Computed values

compound	space group	method	remark	result
RbKO6	C2/m	vdW-DF3-opt2	-	volume of the unit cell 266.0 Å³; number of formula units Z 2
AgCuCdSnTe4	I-4	DFT (LDA)	-	volume of the unit cell (16 atoms) 489.2 Å³
Zr6IrPb2	P-62m	DFT-r2SCAN	-	volume of the unit cell (9 atoms) 203.2 Å³
K4UO2(PO4)2	P42/nmc	DFT-r2SCAN	-	volume of the unit cell (34 atoms) 564.1 Å³
BaAg2SnAs	I4mm	r2SCAN+rVV10	-	volume of the unit cell 247.8 Å³; number of formula units Z 2
Hg	I4/mmm	MACE-MPA-0 (machine-learned potential)	doubtful: it relaxed to a cell whose proportions differ from the given one's by over 8%	volume of the unit cell 59.61 Å³; number of atoms in the cell 2
Ge2BiGaS5	P3m1	rev-vdW-DF2	-	volume of the unit cell (9 atoms) 191.0 Å³; volume per atom 21.22 Å³
Ca2CN2BrI	Cm	PET-MAD-S 1.6 (machine-learned potential)	-	volume of the unit cell 325.2 Å³; number of atoms in the cell 14